Crystal; Space group; Functional; Result
Ni3Si5Bi; P3m1; LDA; "unit cell volume 132.3 Å³; number of atoms in the cell 9"
FeSiO3; C2/c; r2SCAN+U; unit-cell volume (40 atoms) 446.4 Å³
Cu2ZnSiSe3S; P1; r2SCAN+rVV10; "volume of the unit cell 160.2 Å³; number of atoms in the cell 8"
4H-tin(IV) sulfide; P63mc; r2SCAN+rVV10; "cell volume V 138.3 Å³; number of atoms in the cell 6; volume per atom 23.06 Å³"
LiO2Ta; P63/mmc; SevenNet-0 (machine-learned potential); "unit cell volume (8 atoms) 78.07 Å³; volume per atom 9.758 Å³"
LiRuSn4; I4/mcm; r²SCAN; volume of the unit cell (24 atoms) 496.3 Å³
TaW3; P4/mmm; AM05; "volume of the conventional unit cell (4 atoms) 64.51 Å³; volume per atom 16.13 Å³"
GeNiPtSi; P21/m; SevenNet-l3i5 (machine-learned potential); "unit-cell volume 116.5 Å³; number of atoms in the cell 8"
Ga2Nd; P6/mmm; r²SCAN; "unit-cell volume 67.38 Å³; number of formula units Z 1; volume per atom 22.46 Å³"
GeH2MgO4; P21; HSE06+D3; "unit-cell volume 122.6 Å³; number of atoms in the cell 16; volume per atom 7.660 Å³"
CrPtRh2; C2/m; GGA-PBEsol; "volume of the unit cell 107.8 Å³; number of atoms in the cell 8"
Ge2Ni7Si; I4/mmm; PET-OMat-S (machine-learned potential); unit-cell volume (20 atoms) 247.2 Å³
Al2B2N3Sb; Amm2; PET-OMAD-S (machine-learned potential); "cell volume V (Z = 2) 226.4 Å³; volume per atom 14.15 Å³"
IrTa; Pm-3m; GGA-PBEsol; "volume of the unit cell (Z = 1) 32.05 Å³; volume per atom 16.02 Å³"
thallium(I) fluoride; Fm-3m; r²SCAN; "volume of the conventional unit cell 171.8 Å³; number of atoms in the cell 8; volume per atom 21.48 Å³"
In34N36W; P3; r²SCAN; "cell volume V 1119 Å³; number of formula units Z 1; volume per atom 15.76 Å³"
AgAl2NiTi2; P-6m2; OFR2; "unit cell volume 89.42 Å³; number of atoms in the cell 6; volume per atom 14.90 Å³"
LuTiN2; P4/mmm; PET-OMAD-S (machine-learned potential); "volume of the unit cell 43.50 Å³; number of atoms in the cell 4"
CuDyLa2S5; Cmc21; GGA-PBE; cell volume V (Z = 4) 796.0 Å³
Co4Fe; C2/m; SevenNet-0 (machine-learned potential); unit cell volume (10 atoms) 110.6 Å³
N6TaTi5; C2/m; r²SCAN; "unit cell volume (Z = 2) 232.6 Å³; volume per atom 9.690 Å³"
AuRuSnZn; F-43m; OFR2; "unit cell volume 257.9 Å³; number of atoms in the cell 16; volume per atom 16.12 Å³"
Gd3Ni8Sn4; P63mc; r²SCAN; "volume of the conventional unit cell (30 atoms) 506.7 Å³; volume per atom 16.89 Å³"
Ir8Ag5Rh; Amm2; PET-OMat-S (machine-learned potential); "cell volume V 437.7 Å³; number of atoms in the cell 28"